crystal	space group	functional	longitudinal acoustic velocity (polycrystalline average) [km/s]	transverse wave speed c$_{T}$ in a polycrystalline solid [km/s]	elastic-constant Debye temperature T$_{D}$ [K]
TaIr$_{2}$	Cmcm, No. 63	GGA-PBEsol	4.979	2.689	361.4
MgCo$_{2}$	Fd$\bar{3}$m, No. 227	EAM (force field)	6.056	3.057	417.2